Computed values

compound, space group, theory, result
Li8Ti12B32I, No. 166, r2SCAN meta-GGA, volume of the conventional unit cell (hexagonal axes) 1665 Å³; number of atoms in the cell 159
Mg2RuH6, Fm-3m, r2SCAN+rVV10, volume of the conventional unit cell (36 atoms) 285.8 Å³
HfTi2Al2, No. 127, r2SCAN meta-GGA, volume of the conventional unit cell (10 atoms) 177.4 Å³
SrCaP4O8, No. 8, rev-vdW-DF2, volume of the conventional unit cell 438.7 Å³; number of formula units Z 2; volume per atom 15.67 Å³
Ga4Al2P3Sb3, No. 115, DFT (PBE), volume of the conventional unit cell (Z = 1) 302.0 Å³
N-phase sodium niobium oxide, -, DFT (PBE), "volume of the conventional unit cell (hexagonal axes, Z = 6) 370.8 Å³"
KCo4SbO7, No. 36, PBE+U, volume of the conventional unit cell (Z = 4) 670.8 Å³
YInN2, P3m1, DFT (PBEsol), volume of the conventional unit cell (12 atoms) 160.9 Å³